Computed values

1. tetragonal ThP2S6 in P42/m, #84: r2SCAN unit cell volume 489.1 Å³, number of formula units Z 2
2. Na2LiSb in P63/mmc: r2SCAN volume of the conventional unit cell (Z = 2) 205.6 Å³
3. MgPtO2 in R-3m: PET-OMat-S (machine-learned potential) volume of the conventional unit cell (hexagonal axes) 134.8 Å³, number of formula units Z 3
4. monoclinic Ta5V in P2/m, #10: PBEsol cell volume V 102.0 Å³, number of formula units Z 1
5. orthorhombic Li2FeF4 in Cmmm, #65: PBE volume of the conventional unit cell 159.0 Å³, number of atoms in the cell 14
6. β-Li2SO4 in P21/c, #14: r2SCAN conventional cell volume (Z = 4) 326.6 Å³, volume per atom 11.66 Å³
7. NaMgCl3 in R-3: r2SCAN unit cell volume (hexagonal axes) 682.8 Å³, number of formula units Z 6, volume per atom 22.76 Å³
8. monoclinic Zn2GeSiN4 in Pc, #7: PET-OMat-S (machine-learned potential) conventional cell volume (16 atoms) 178.3 Å³
9. rhombohedral Mg3Cu8Zn in R3m, #160: r2SCAN unit-cell volume (hexagonal axes) 493.6 Å³, number of atoms in the cell 36
10. hexagonal ZrBeB in P-6m2, #187: r2SCAN conventional cell volume 35.25 Å³, number of formula units Z 1
11. rhombohedral K2InBiCl6 in R3, #146: PBEsol conventional cell volume (hexagonal axes, 30 atoms) 991.0 Å³
12. orthorhombic MgZnO2 in Cmmm, #65: PBE+D3 unit-cell volume 203.8 Å³, number of atoms in the cell 16